1. CaYMg<sub>4</sub> in F-43m: DFT-r2SCAN energy above hull 14 meV/atom, cohesive energy 2.28 eV/atom, states at Fermi level 0.62 per eV per atom, unenhanced Sommerfeld coefficient 8.82 mJ/(mol K²), density 2.32 g/cm³
2. CaTaAs<sub>2</sub> in R-3m: DFT-r2SCAN energy above hull 69 meV/atom, cohesive energy 4.84 eV/atom, states at Fermi level 0.49 per eV per atom, unenhanced Sommerfeld coefficient 4.64 mJ/(mol K²), density 7.29 g/cm³, formation energy with spin-orbit coupling -0.890 eV/atom
3. YPd<sub>6</sub>Si<sub>4</sub> in P-6m2: DFT-r2SCAN energy above hull 14 meV/atom, cohesive energy 5.11 eV/atom, states at Fermi level 0.37 per eV per atom, unenhanced Sommerfeld coefficient 9.7 mJ/(mol K²), density 8.29 g/cm³
4. Zr<sub>2</sub>PtSi<sub>2</sub> in Immm: DFT-r2SCAN energy above hull 34 meV/atom, cohesive energy 6.38 eV/atom, states at Fermi level 0.48 per eV per atom, unenhanced Sommerfeld coefficient 5.65 mJ/(mol K²), density 8.51 g/cm³, formation energy with spin-orbit coupling -1.096 eV/atom